Computed values

According to HLE17, AcAgOSe in No. 129 has an electron effective mass m* of 0.28 m_0.
At the DFT (r2SCAN) level, a (131)-oriented Y3GaTe6 surface in No. 36 shows an E_surf of 0.43 J m⁻².
According to r2SCAN + SOC, Ag2GaAlTe4 in I-4 has a S_undoped(600 K) with DOS scattering of -843 μV/K and a S_undoped(900 K) with DOS scattering of -550 μV/K.
According to PET-MAD-S 1.6+D3(BJ) (machine-learned potential), In4S4TeSe in No. 8 has a mean atomic volume of 24.4 Å³ per atom.
At the r2SCAN+D3(BJ) level, a sheet of ZnPS3 in No. 2 (2 layers) shows a CBM depth below vacuum of 3.28 eV.
At the DFT (r2SCAN) level, UCo6Ge6 in No. 191 shows a NN Ge–Ge separation of 2.39 Å, a shortest Co–Ge bond length of 2.43 Å and a shortest U–Ge bond length of 2.71 Å.
According to PBEsol, with independent particles, MgTiIn2 in No. 123 (gap: HSE06, wavelength: 365, period: 100, width: 30, height: 150) has a film RI at 365 nm of 3.35 and an extinction coefficient k of the film at 365 nm of 3.49.
At the DFT (r2SCAN) level, CrMn2Ir in No. 123 shows a C11 of 269 GPa, a C12 of 59.5 GPa, a C13 of 133 GPa, a C33 of 202 GPa, a C44 of 137 GPa and a C66 of 88.0 GPa.
According to r2SCAN with HSE06 band edges, iron replacing gallium in ordered In0.125Ga0.875As in No. 216 (site 24g at 0.0 0.25 0.25) has a number of singly occupied orbitals in the 0 charge state of 5 and a number of singly occupied orbitals in the -1 charge state of 4.
According to r2SCAN+U, Bi6CoO8(SO4)2 in C2 has a shortest S–O bond length of 1.46 Å, a shortest Co–O bond length of 1.92 Å and a shortest Bi–O bond length of 2.12 Å.
At the DFT (r2SCAN) level, Zr6Si2B in No. 189 shows an E_form of -0.66 eV atom⁻¹.
According to DFT (r2SCAN), AgAlGeS4 in I-4 has an effective e33 along the optimum direction of 0.21 C/m2, a largest longitudinal piezoelectric charge coefficient of 4.3 pC/N, a highest shear-mode piezoelectric charge coefficient of 8.9 pC/N, a hydrostatic charge coefficient dh (absolute value) of 0.0 pC/N, a maximum longitudinal piezoelectric voltage coefficient of 60.7 mV m/N and a maximum k_t² of 0.9 %.
At the hybrid DFT (HSE06) level, Sr2CoTaO6 in Fm-3m shows a theoretical smallest valence-to-conduction band separation at the same k-point of 3.97 eV and a theoretical band gap with SOC of 3.93 eV.
According to DFT (r2SCAN), Co3Ni5 in No. 10 has a ρ_calc of 9.22 g cm⁻³, an energy above the convex hull of competing phases of 17 meV atom⁻¹, a cohesive energy per atom of 4.68 eV atom⁻¹ and an electronic density of states at the Fermi level N(EF) of 0.89 per eV per atom.
At the DFT (r2SCAN) level, La8Pd5Au in I-4 shows a number of 5d electrons per lanthanum atom in filled states of 2.1, a lanthanum 5d band centre (filled states only, Fermi level at zero) of -1.94 eV, a number of 4f electrons per lanthanum atom in filled states of 0.2, a lanthanum 4f band centre (filled states only, Fermi level at zero) of -2.03 eV, a number of 4d electrons per palladium atom in filled states of 9.2 and a palladium 4d band centre (filled states only, Fermi level at zero) of -3.62 eV.
At the DFT (r2SCAN) level, CeFeSb2 in No. 12 shows a spontaneous magnetization of 0.25 T.
At the DFT-PBEsol level, CaAl2Te4 in I422 shows a hole conductivity effective mass (directional harmonic mean) of 0.273 m_0, an isotropic shear modulus μ (Hill approximation) of 16.29 GPa, an E_Hill of 41.53 GPa, a C11 of 38.66 GPa and a C12 of 26.52 GPa.
According to r2SCAN+rVV10, (HfO2)0.606(Ta2O5)0.143(SiO2)0.251 glass (remark: a learned potential made the glass; this method failed its lab check; its conductivities tend to be low) has an Allen-Feldman thermal conductivity at 100 K of 0.332 W/m-K, an Allen-Feldman thermal conductivity at 150 K of 0.450 W/m-K, an Allen-Feldman thermal conductivity at 200 K of 0.539 W/m-K, an Allen-Feldman thermal conductivity at 250 K of 0.605 W/m-K, an Allen-Feldman thermal conductivity at 400 K of 0.720 W/m-K and an Allen-Feldman thermal conductivity at 500 K of 0.759 W/m-K.
According to r2SCAN+rVV10, a (110)-oriented LaZnSb2 surface in No. 14 has a workfunction of 4.11 eV.
According to DFT (r2SCAN), V4GaC2As in P-6m2 has a vanadium 3d density of states at the Fermi energy per eV per vanadium atom of 0.90, a gallium 4s density of states at the Fermi energy per eV per gallium atom of 0.027, a gallium 4p density of states at the Fermi energy per eV per gallium atom of 0.14, a carbon 2p density of states at the Fermi energy per eV per carbon atom of 0.066, an arsenic 4s density of states at the Fermi energy per eV per arsenic atom of 0.048 and an arsenic 4p density of states at the Fermi energy per eV per arsenic atom of 0.097.
According to SOGGA, Ba3FeSn2O9 in P-3m1 has a density of electronic states g(E) within roughly 0.4 eV on either side of the Fermi level of 0.145 states/eV per atom, a spin polarization near the Fermi level of 34.07 % and a maximum local spin moment of 3.204 μB.
At the DFT (r2SCAN) level, HfTi3Fe4Sb4 in No. 215 shows a bulk modulus B of 107 GPa.
According to r2SCAN+rVV10 with HSE06 band edges, F-43m InAs(110) on R-3m RbTmS2(10-14) (remark: 4f levels left out) has a valence band offset Ev(InAs) − Ev(RbTmS2) of 1.11 eV and a conduction band offset Ec(InAs) − Ec(RbTmS2) of -1.78 eV.
At the DFT (r2SCAN) level, AgZnGaS3 in No. 8 shows a mass-specific heat capacity at 300 K of 0.404 J/g·K.